compound, space group, theory, result
SrRu3O9, P21/m, r²SCAN, states at the Fermi level 0.38 per eV per atom
LaAg3Ti4O12, Im-3, r²SCAN, reflectance (450 nm) 25 %; reflectance (550 nm) 27 %; reflectance (633 nm) 30 %; reflectance (650 nm) 30 %
tetragonal FeRu2Ir9, #123, r²SCAN, magnetic moment 0.00 μB per atom
Ca5Ta4O15, P-3c1, r²SCAN, elastic constant (C11) 304 GPa; elastic constant (C12) 126 GPa; elastic constant (C13) 97.1 GPa; elastic constant (C33) 205 GPa; elastic constant (C44) 87.0 GPa; elastic constant (C14) 8.3 GPa
monoclinic Na2MnSiO4(CO3), #11, r2SCAN+U, energy above hull 32 meV/atom; density 2.91 g/cm³
hexagonal YTaB4, #191, r²SCAN, plasma energy 4.7 eV; root mean square Fermi speed 0.78 ×10⁶ m/s; states of both spins at Fermi level 0.14 per eV per atom; electron phonon coupling lambda 0.21; transport electron phonon coupling 0.21; phonon energy below which half of the transport coupling lies 53 meV
monoclinic Ti4AsTe5, #12, r²SCAN, absorption of a small sphere in water (400 to 700 nm) 15 μm²/μm³; absorption of a small sphere in water (700 to 1350 nm) 7.0 μm²/μm³
tetragonal MgTi2Pt9, #123, r²SCAN, density of states within about 0.4 eV of the Fermi level 0.488 states/eV per atom